Computed values

Within HSE06, BaSrCa2Se8 (space group P422) is found to have a volume of the unit cell (12 atoms) of 324.4 Å³.
tetragonal intermetallic Sc4Rh3Cu (space group P4/mmm) was studied in r2SCAN, where its volume of the unit cell equals 133.5 Å³ and its number of atoms in the cell equals 8.
monoclinic Zn2P2S6 (space group C2/m) was studied in r2SCAN+rVV10, where its volume of the unit cell equals 395.8 Å³, its number of formula units Z equals 2 and its volume per atom equals 19.79 Å³.
Within PET-OMat-S (machine-learned potential), monoclinic NaIn2Cl3 (sodium indium chloride) (space group C2/m) is found to have a volume of the unit cell of 359.6 Å³ and a number of atoms in the cell of 12.
orthorhombic Li2CuO2 (lithium copper oxide) (space group Immm) was studied in CHGNet 0.3.0 (machine-learned potential), where its volume of the unit cell (Z = 2) equals 101.2 Å³.
Within HISS, rhombohedral Sn5C4O (space group R-3m) is found to have a volume of the unit cell (hexagonal axes) of 405.8 Å³, a number of atoms in the cell of 30 and a volume per atom of 13.53 Å³.
hexagonal intermetallic NbRu (space group P-6m2) was studied in PBE, where its volume of the unit cell (2 atoms) equals 32.15 Å³.
Within PBEsol, hexagonal Co3Ge2 (cobalt germanide) (space group P-6m2) is found to have a volume of the unit cell (5 atoms) of 62.27 Å³.